Calculated properties

formula	symmetry	case	functional	remark	result
Ba2MgAs2	Cmc21	(130) surface, ending in Ba over Mg, from the bulk band edges	r²SCAN+rVV10	-	valence band maximum below the vacuum level 3.1 eV
InSbS	Cm, monoclinic	for T = 600 K	r²SCAN+rVV10	-	median heat-carrier speed in the least thermally conductive direction 1.1 km s⁻¹; median lifetime of heat-carrying phonons along the direction of lowest thermal conductivity 22 ps
Nb₃Mn₈In	Cm, monoclinic	-	r2SCAN	-	elastic modulus c11 204 GPa; elastic modulus c12 18.9 GPa; elastic modulus c13 45.2 GPa; elastic modulus c22 196 GPa; elastic modulus c23 21.2 GPa; elastic modulus c33 223 GPa
Mg₄Se₃O	P4̄3m, cubic	-	LDA	-	lowest zone-centre optic mode frequency (negative when imaginary) 76.49 cm-1
Lu₂Cu₂In	P4/mbm, tetragonal	-	r2SCAN	-	density of states at the Fermi level 0.67 per eV per atom
Ba₁₂Ag₆In	Im3̄, cubic	-	r2SCAN	-	number of interstitial electrons per formula unit 0.83
Sr₂PbO₄	I4/mmm, tetragonal	-	r2SCAN	-	electron effective mass 0.41 m0
LaMg₃ (100) (Fm3̄m)/BN (0001) (P6₃/mmc) Schottky contact, fit 2	-	-	r²SCAN+rVV10 with HSE06 band edges	this method failed a lab check: a barrier's change between two metals on one substrate	barrier height Φ_Bn 1.12 eV; barrier height Φ_Bp 4.40 eV
Li₆MoN₄	P4₂/nmc, tetragonal	-	HSE06	-	calculated minimum vertical gap between the valence and conduction bands 3.90 eV; calculated band gap in the presence of spin-orbit coupling 3.86 eV
Zr₄GaC₂P	P6̄m2, hexagonal	-	optB88-vdW	doubtful: it includes the strain energy of another functional's geometry	E_f -1.0 eV atom⁻¹
TiSi₂ (010) (Cmcm)/MgTe₂ (100) (Pa3̄) Schottky contact	-	-	r²SCAN+rVV10 with HSE06 band edges	this method failed a lab check: a barrier's change between two metals on one substrate	barrier height Φ_Bn 0.33 eV; barrier height Φ_Bp 1.41 eV
LaIr2Sn2	P21/m	193Ir Mössbauer spectrum	r2SCAN	-	⟨δ⟩ relative to Ir metal 0.28 mm/s
Ba2Mg17	R-3m	(11-20) surface, ending in half a plane of Mg over Mg	r2SCAN	-	electron work function 3.6 eV
TaP (101) (I4₁md)/Ca₃GeO (110) (Imma) Schottky contact	-	-	r²SCAN+rVV10 with HSE06 band edges	this method failed a lab check: a barrier's change between two metals on one substrate	barrier height Φ_Bn 0.404 eV; barrier height Φ_Bp 0.206 eV
Mn₂Co	Cmcm, orthorhombic	-	r2SCAN	-	Mn 3d contribution to N(E_F) in states per eV per Mn atom 0.20; Co 3d contribution to N(E_F) in states per eV per Co atom 0.14
LaPd₃In₂	Pnma, orthorhombic	-	r2SCAN	-	EFG tensor eigenvalue V_zz for La 3.47 ×10²¹ V/m²; (V_xx − V_yy)/V_zz at the La site 0.71; absolute value of the nuclear quadrupole coupling constant of lanthanum 17.3 MHz; highest NQR transition frequency for La 3.51 MHz